Task: estimate the r2SCAN meta-GGA result for Mn2TiTe4 in C2/m.
Answer: abs(CQ) for Ti 13.6 MHz and position of the highest-frequency peak in the titanium NQR spectrum 2.89 MHz

Q: What does r2SCAN+rVV10 give for a (21-30) slab of hexagonal Na6BeO4 in #186?
A: The surface energy σ is 0.80 J m⁻².

Q: What does r2SCAN+SOC give for monoclinic AgZnGaTe3 in #8 (remark: The undoped crystal's own electrons and holes change the coefficient by 10 μV/K or more up to 10¹⁸ per cm³ at 600 K and up to 10¹⁹ at 900 K, and the second set's often at heavier doping and lower temperature too. Those values, of which some even have their sign reversed, hang on the gap, and on giving electrons and holes the same relaxation time. r2SCAN usually makes a gap too narrow. HSE06 gives these bands a gap of 0.83 eV)?
A: The largest principal value of the undoped σ/τ tensor at 300 K is 0.00036 ×10¹⁸ per Ω m s, the largest principal value of the undoped σ/τ tensor at 600 K is 0.088 ×10¹⁸ per Ω m s, the largest principal value of the undoped σ/τ tensor at 900 K is 0.80 ×10¹⁸ per Ω m s, the intrinsic conductivity per relaxation time σ/τ at 300 K along the second most conductive axis is 0.00019 ×10¹⁸ per Ω m s, the intrinsic conductivity per relaxation time σ/τ at 600 K along the second most conductive axis is 0.038 ×10¹⁸ per Ω m s and the intrinsic conductivity per relaxation time σ/τ at 900 K along the second most conductive axis is 0.29 ×10¹⁸ per Ω m s.

Q: What does r2SCAN meta-GGA give for layered perovskite K2ZnF4?
A: The E above hull is 0.0 meV atom⁻¹, the cohesive energy per atom is 3.83 eV per atom and the crystal density is 3.41 g/cm^3.

Q: What does r2SCAN+rVV10 give for amorphous Ge28Se37S35 (remark: a learned potential made the glass)?
A: The volumetric mass density is 3.38 g/cm^3.

Task: estimate the DFT (PBEsol) result for orthorhombic BeCdSeTe in #25 (+1.5% [001] uniaxial strain, lateral dimensions fixed) (remark: without LO-TO splitting).
Answer: highest Γ-point phonon frequency 462 cm^-1

Task: estimate the r2SCAN+SOC result for orthorhombic Cs3InAs2 in #72.
Answer: spin-splitting energy ΔE (VB) 0.00 meV, linear spin-splitting coefficient for holes 0.00 eV Å, spin splitting ΔCB 0.00 meV and spin-splitting coefficient α for conduction electrons 0.00 eV Å

Q: What does r2SCAN+U give for alpha-CoV2O6 in C2/m?
A: The centroid of the Co-projected phonon DOS is 179 cm^-1, the centroid of the V-projected phonon DOS is 383 cm^-1 and the centroid of the O-projected phonon DOS is 446 cm^-1.

Task: estimate the r2SCAN meta-GGA result for orthorhombic MgMnO3 in #63 (remark: not the ground state).
Answer: total magnetic moment per atom 0.60 μB/atom

Task: estimate the r2SCAN+rVV10 result for orthorhombic Cs5Am2S4ICl8 in #71.
Answer: energy separation to the next valence band of the same spin 0.00 eV

Task: estimate the r2SCAN with HSE06 band edges result for Sc on Y's site in Y3ScO6 in Ia-3.
Answer: (+/0) CTL above the VBM 0.76 eV, (+/0) CTL below the CBM 4.61 eV and (0/−) CTL above the VBM 5.12 eV

Q: What does r2SCAN+SOC give for hole transport in orthorhombic KCuThS3 in #63?
A: The absolute Seebeck coefficient S(T = 300 K) at doping level N = 1e+18 cm⁻³ is 644 uV/K, the absolute Seebeck coefficient S(T = 300 K) at doping level N = 1e+19 cm⁻³ is 446 uV/K, the absolute Seebeck coefficient S(T = 300 K) at doping level N = 1e+20 cm⁻³ is 255 uV/K and the absolute Seebeck coefficient S(T = 300 K) at doping level N = 1e+21 cm⁻³ is 108 uV/K.

Task: estimate the HSE06 hybrid DFT result for orthorhombic ordered Hg0.75Zn0.25S in #38.
Answer: calculated band gap 0.95 eV

Q: What does r2SCAN meta-GGA give for hexagonal YNiP in #194?
A: The D(EF) is 0.47 per eV per atom.

Task: estimate the r2SCAN with HSE06 band edges result for antisite sulfur on the indium sublattice in chalcopyrite AgInS2.
Answer: (+/0) CTL above the VBM 0.53 eV, (+/0) CTL below the CBM 0.94 eV, (0/−) CTL above the VBM 0.91 eV and (0/−) CTL below the CBM 0.56 eV

Task: estimate the r2SCAN meta-GGA result for orthorhombic Ta2Nb3W3 in #71.
Answer: spectral extent of optical hyperbolicity 0.00 eV and interband ε2 averaged over 800–2500 nm 32

Task: estimate the r2SCAN+rVV10 result for a (010) slab of triclinic Sn2H3CPO3Cl2 in #2 (H termination above H, HC and SnPOCl, from the bulk band edges).
Answer: surface EA 2.11 eV

Task: estimate the r2SCAN+rVV10 result for Sr2CaInO in P4/mmm.
Answer: bare conduction-electron plasma energy Ep 3.10 eV, minimum unscreened plasma energy over polarizations 2.57 eV, lowest plasmon energy 8.14 eV, solar absorptance of an opaque sample 61 %, fraction of daylight transmitted by a 10-nm-thick film 41 % and spectral extent of optical hyperbolicity 0.34 eV

Task: estimate the r2SCAN+U result for monoclinic Mo2O2(PO4)(P2O7) in #9.
Answer: density of states effective mass for electrons 13 m_e, 300 K effective density of conduction-band states NC 1.1e+21 cm⁻³, separation between the lowest conduction band and the next one of the same spin 0.00 eV, E_CBM(opposite spin) − E_CBM 0.07 eV, hole effective mass mh* 15 m_e and hole density-of-states effective mass 7.7 m_e

Q: What does r2SCAN+U give for rhombohedral NiF3 in #148?
A: The centroid of the Ni-projected phonon DOS is 312 cm^-1 and the centroid of the F-projected phonon DOS is 343 cm^-1.

Q: What does HSE06+SOC give for cubic LiGaSi in #216?
A: The S (undoped, 300 K) is 178 uV/K, the S (undoped, 600 K) is 128 uV/K and the S (undoped, 900 K) is 104 uV/K.

Q: What does r2SCAN meta-GGA give for BaCo2Ge in P63/mmc (remark: doubtful)?
A: The mean atomic volume is 21.7 A^3/atom.

Q: What does r2SCAN meta-GGA give for rhombohedral Y6BiO12 in #148 (biaxial ε∥ = -4.5%, (11-20) plane)?
A: The c lattice constant is 8.921 angstrom, the crystal density is 6.155 g/cm^3, the average nearest-neighbor distance is 2.160 angstrom, the minimum first-shell distance around O is 2.040 angstrom, the distance from oxygen to the furthest atom in its first coordination sphere is 2.354 angstrom and the εzz (z normal to the (11-20) plane) is 4.385 %.

Q: What does r2SCAN+rVV10 give for Ba2SnSe3F2 in Pnma (at 300 K)?
A: The median mean free path of heat-carrying phonons is 26 nm, the κ-weighted median phonon speed is 1.8 km/s and the median heat-carrier lifetime is 14 ps.

Task: estimate the r2SCAN+rVV10 result for Au (111) bonded to B-terminated aluminium diboride-structured ZrB2 (0001).
Answer: interface separation energy 2.73 J m⁻², wetting angle θ 0 ° and equilibrium interfacial distance d0 2.17 angstrom

Q: What does r2SCAN+rVV10 give for trigonal Ni2SnTe3 in #164?
A: The spectral extent of optical hyperbolicity is 0.00 eV and the interband ε2 averaged over 800–2500 nm is 44.

Task: estimate the r2SCAN meta-GGA result for amorphous Si0.6Ta0.4O1.6N0.4 in contact with monolayer WS2 (remark: a learned potential made the glass; this method failed its lab check).
Answer: insulator density 4.424 g/cm^3 and optical dielectric constant of the insulator 3.121

Q: What does r2SCAN with HSE06 band edges give for an interstitial silver atom in zinc blende GaAs?
A: The (+/0) CTL below the CBM is 0.01 eV.

Q: What does r2SCAN meta-GGA give for cubic V6NiAs in #200?
A: The enthalpy of formation is -0.30 eV per atom.

Task: estimate the r2SCAN meta-GGA result for orthorhombic BaZnO2 in #33.
Answer: maximum Pockels coefficient r_max 8.02 pm/V, largest EO figure of merit n³r 59.5 pm/V and maximum electro-optic figure of merit n³r/ε (ε along the field) 4.29 pm/V

Q: What does r2SCAN+rVV10 give for Ge (100) [Fd-3m] with a Ba2ZnO3 (001) [C2/c] overlayer?
A: The work of separation per unit area is 1.26 J m⁻², the shortest nearest-neighbour distance across the interface is 1.87 angstrom and the interface dipole potential step ΔV is -2.29 eV.

Task: estimate the r2SCAN meta-GGA result for neutral antisite molybdenum on the rhodium sublattice in tetragonal HfZrMoRh in #99 (32-atom simulation cell, with respect to the elemental phases).
Answer: formation enthalpy 2.12 eV